DFT results

According to r2SCAN meta-GGA, Ag4ZnAl2 (R-3m) has a bulk modulus of 93 GPa.

At the r2SCAN meta-GGA level, Hf4PdAl (I422) shows a quadrupole coupling size (Pd) of 8.20 MHz, a highest NQR line (Pd) of 2.46 MHz, a field gradient Vzz (Al) of 2.03 ×10²¹ V/m², a field gradient's asymmetry (Al) of 0.00, a quadrupole coupling size (Al) of 7.19 MHz and a highest NQR line (Al) of 2.16 MHz.

At the HSE06 hybrid DFT level, Cs2Ag2ZrSe4 (C222) shows a computed least direct gap of 3.12 eV and a computed band gap with spin-orbit coupling of 2.71 eV.

At the HSE06 hybrid DFT level, scheelite-type LuAsO4 (using the LuVO4 cell parameters) shows a computed band gap of 5.79 eV.

According to r2SCAN+rVV10, Na3Mn2PaTe6 (C2/m) has a field gradient Vzz (Mn) of 0.148 ×10²¹ V/m², a field gradient's asymmetry (Mn) of 0.47, a quadrupole coupling size (Mn) of 1.18 MHz and a highest NQR line (Mn) of 0.340 MHz.

According to r2SCAN meta-GGA, InAl3P2SbAs (Amm2) (at a pressure of 3 GPa) has a lowest optical phonon at the zone centre (negative if imaginary) of 29.06 cm⁻¹.

According to r2SCAN meta-GGA, La2Ru2In (C2/c) has a states at the Fermi level of 0.42 per eV per atom.

At the DFT (PBEsol) level, TiCrSi4C6 (Pmm2) (remark: without LO-TO splitting) shows a highest zone-center phonon frequency of 870 cm⁻¹.

At the r2SCAN meta-GGA level, InGaN2 (Pmc21) shows a formation energy of -0.34 eV per atom.

According to r2SCAN meta-GGA, KNaNb2O6 (Pm) has an electron mass (along b) of 0.38 m_e, an electron mass (at 3° from c) of 0.44 m_e and an electron mass (at 3° from the normal to the bc plane) of 3.0 m_e.

According to DFT-LDA, Ga2AlBP4 (P-42m) has a lowest optical phonon at the zone centre (negative if imaginary) of 108.5 cm⁻¹.

According to r2SCAN meta-GGA, Ca2Pd2Sn (Fdd2) has an electrons per atom (filled shells, Pd 4d) of 9.6, a band centre from the Fermi level (filled shells, Pd 4d) of -3.15 eV, an electrons per atom (filled shells, Sn 5s) of 1.5, a band centre from the Fermi level (filled shells, Sn 5s) of -7.78 eV, an electrons per atom (filled shells, Sn 5p) of 3.5 and a band centre from the Fermi level (filled shells, Sn 5p) of -2.62 eV.